Calculated properties

Fr5AuPoO2 (P4/mmm) by r²SCAN+rVV10 -> mean Bader charge (Fr) 0.76 e, mean Bader charge (Au) 0.05 e, mean Bader charge (Po) -1.37 e, mean Bader charge (O) -1.24 e
BaPdUO6 (P-31c) by r2SCAN -> mean Bader charge (Ba) 1.70 e, mean Bader charge (Pd) 1.48 e, mean Bader charge (U) 2.95 e, mean Bader charge (O) -1.02 e